When electrons in Hg3SiS2F6 (space group P-3m1) is calculated with HSE06 + spin-orbit coupling, the highest power factor over relaxation time (300 K) is 3.6 ×10¹⁰ W/(m K² s), the highest power factor over relaxation time (600 K) is 9.6 ×10¹⁰ W/(m K² s) and the highest power factor over relaxation time (900 K) is 16 ×10¹⁰ W/(m K² s).
When Co3SeS5 (space group P2_1) is calculated with DFT (r2SCAN), the energy of formation is -0.42 eV/atom.
We ran DFT (r2SCAN) on Ga5Al2P4Sb3 (space group R3m) (+1.2% biaxial strain in the (10-10) plane) and found that its strain normal to the (10-10) plane is -0.745 %.
We ran r2SCAN + spin-orbit coupling on Fe2Co4Ge2C (space group I4/mmm) and found that its orbital moments (spins along c, Co) is 0.031 μB, its orbital moments (spins along a, Co) is 0.043 μB and its orbital moments (spins along a, C) is -0.001 μB.
We ran r2SCAN+U on AgMnF4 (space group P2_1/c) and found that its bulk over shear modulus is 2.75, its longitudinal sound speed is 4.20 km/s, its transverse sound speed is 2.08 km/s, its mean sound speed is 2.34 km/s, its Debye temperature is 296 K and its minimum lattice thermal conductivity is 0.84 W/(m K).
When Sr2ScHfO6 (space group C2/m) is calculated with DFT (r2SCAN), the sizes of spin moments (with spin-orbit coupling, O) is 0.17 μB and the net spin moment (with spin-orbit coupling) is 1.00 μB per formula unit.
We ran r2SCAN+rVV10 on Ca2GaBi4 (space group I4/mmm) and found that its quadrupole coupling size (Ga) is 11.2 MHz, its highest NQR line (Ga) is 5.59 MHz, its field gradient Vzz (Bi) is -68.4 ×10²¹ V/m², its field gradient's asymmetry (Bi) is 0.69, its quadrupole coupling size (Bi) is 698 MHz and its highest NQR line (Bi) is 112 MHz.
We ran DFT (r2SCAN) on Hf2Ni9Cu (space group P4/mmm) and found that its resistivity times mean free path along worst axis is 41.1 ×10⁻¹⁶ Ω m² and its spin polarisation of current is 6 %.